Simulation summary

trigonal Ba6ZnMn2Cl6F12 [#147] by r2SCAN+U -> magnitude of the Zn quadrupole coupling constant 0.794 MHz, maximum zinc nuclear quadrupole resonance (NQR) frequency 0.238 MHz, electric field gradient (EFG) Vzz at manganese nuclei -3.62 ×10²¹ V/m², asymmetry parameter of the electric field gradient at Mn 0.00, magnitude of the Mn quadrupole coupling constant 28.9 MHz, maximum manganese nuclear quadrupole resonance (NQR) frequency 8.66 MHz
double perovskite Sr2CaTeO6 by r2SCAN -> magnitude of the Ca quadrupole coupling constant 0.392 MHz, maximum calcium nuclear quadrupole resonance (NQR) frequency 0.083 MHz, electric field gradient (EFG) Vzz at tellurium nuclei -0.63 ×10²¹ V/m², asymmetry parameter of the electric field gradient at Te 0.80
monoclinic RbLiCoI4 [#11] by r2SCAN+U+rVV10 -> magnitude of the Li quadrupole coupling constant 0.030 MHz, maximum lithium nuclear quadrupole resonance (NQR) frequency 0.017 MHz, electric field gradient (EFG) Vzz at cobalt nuclei 0.91 ×10²¹ V/m², asymmetry parameter of the electric field gradient at Co 0.60, magnitude of the Co quadrupole coupling constant 9.29 MHz, maximum cobalt nuclear quadrupole resonance (NQR) frequency 1.92 MHz
orthorhombic Ba(SCN)Cl·H2O [#62] by r2SCAN+rVV10 -> magnitude of the Cl quadrupole coupling constant 1.99 MHz, maximum chlorine nuclear quadrupole resonance (NQR) frequency 0.996 MHz
orthorhombic MoCrNi6 [#69] by r2SCAN -> magnitude of the Cr quadrupole coupling constant 3.01 MHz, maximum chromium nuclear quadrupole resonance (NQR) frequency 1.54 MHz
Ti2Pt2AlSb [I-42d] by r2SCAN -> magnitude of the Al quadrupole coupling constant 0.678 MHz, maximum aluminum nuclear quadrupole resonance (NQR) frequency 0.203 MHz, electric field gradient (EFG) Vzz at antimony nuclei 0.95 ×10²¹ V/m², asymmetry parameter of the electric field gradient at Sb 0.00, magnitude of the Sb quadrupole coupling constant 12.4 MHz, maximum antimony nuclear quadrupole resonance (NQR) frequency 3.73 MHz
monoclinic ordered ScHf0.5Ti0.5N2 [#10] by r2SCAN -> magnitude of the Ti quadrupole coupling constant 2.84 MHz, maximum titanium nuclear quadrupole resonance (NQR) frequency 0.572 MHz
tetragonal ScMgPt6 [#123] by r2SCAN -> magnitude of the Mg quadrupole coupling constant 0.305 MHz, maximum magnesium nuclear quadrupole resonance (NQR) frequency 0.091 MHz